First-principles data

Q: What does DFT (r2SCAN) give for Cu2Zn(PO4)(OH)3·2H2O in P21/c?
A: The distance between the nearest hydrogen and oxygen atoms is 0.97 Å, the distance between the nearest phosphorus and oxygen atoms is 1.54 Å, the distance between the nearest copper and oxygen atoms is 1.93 Å and the distance between the nearest zinc and oxygen atoms is 1.93 Å.

Task: estimate the DFT (r2SCAN) result for Sr3ZnPdO6 in R-3c.
Answer: distance between the nearest palladium and oxygen atoms 2.01 Å, distance between the nearest zinc and oxygen atoms 2.19 Å and distance between the nearest strontium and oxygen atoms 2.48 Å

Q: What does DFT (r2SCAN) give for La3O3S in R-3?
A: The distance between the nearest lanthanum and oxygen atoms is 2.41 Å and the distance between the nearest lanthanum and sulfur atoms is 3.04 Å.

Task: estimate the r2SCAN+rVV10 result for monoclinic KTlGa2I4 in P2/m.
Answer: distance between the nearest gallium and iodine atoms 3.29 Å, distance between the nearest potassium and iodine atoms 3.46 Å and distance between the nearest thallium and iodine atoms 3.47 Å

Task: estimate the DFT (r2SCAN) result for tetragonal ReGaGe in I4mm.
Answer: distance between the nearest rhenium and germanium atoms 2.64 Å and distance between the nearest gallium and germanium atoms 2.66 Å

Task: estimate the DFT (r2SCAN) result for NiRhPdAl in F-43m.
Answer: distance between the nearest nickel and palladium atoms 2.57 Å, distance between the nearest nickel and rhodium atoms 2.57 Å and distance between the nearest rhodium and aluminum atoms 2.57 Å

Q: What does r2SCAN+rVV10 give for tetragonal lanthanum oxyiodide in P4/nmm?
A: The distance between the nearest lanthanum and oxygen atoms is 2.39 Å and the distance between the nearest lanthanum and iodine atoms is 3.48 Å.

Q: What does DFT (r2SCAN) give for ScMgPt in Pnma?
A: The distance between the nearest magnesium and platinum atoms is 2.68 Å and the distance between the nearest scandium and platinum atoms is 2.77 Å.